Simulation summary

With PBEsol+D3(BJ), we obtain for AuCuAl2Se4 [No. 82] a cell volume of 351.8 Å³ and a number of atoms in the cell of 16.
With r2SCAN+D4, we obtain for MoSeS [No. 164] a unit cell volume (12 atoms) of 233.2 Å³.
Calculations on ScInTe3 [Cmc21] with r2SCAN+D3(BJ) yield a conventional cell volume (Z = 4) of 661.2 Å³ and a volume per atom of 33.06 Å³.
Calculations on CaMnFeF6 [P42nm] with r2SCAN+U yield a cell volume V (18 atoms) of 246.6 Å³.
Calculations on Ta7Nb6Te26 [No. 40] with r2SCAN+rVV10 yield a unit cell volume (156 atoms) of 4497 Å³.
With DFT (r2SCAN), we obtain for SbTe5 [No. 10] a volume of the unit cell (Z = 1) of 200.5 Å³.
Calculations on ScMn4Al8 [No. 139] with DFT (PBE) yield a unit cell volume (26 atoms) of 368.4 Å³.
Calculations on Nb5Mo [No. 123] with PET-MAD-S 1.6 (machine-learned potential) yield a unit-cell volume of 106.8 Å³ and a number of formula units Z of 1.
With r2SCAN+rVV10, we obtain for EuB2OF6 [P1] a volume of the conventional unit cell of 108.8 Å³ and a number of formula units Z of 1.
Calculations on In3AsSb2 [No. 156] with SevenNet-0 (machine-learned potential) yield a volume of the unit cell of 205.1 Å³ and a number of formula units Z of 1.
With PET-OMAD-S (machine-learned potential), we obtain for chalcopyrite AgAlSe2 [I-42d] a unit-cell volume of 385.1 Å³ and a number of atoms in the cell of 16.
Calculations on Cs3GaCl6 [Fm-3m] with DFT (PBEsol) yield a volume of the unit cell of 1352 Å³ and a number of atoms in the cell of 40.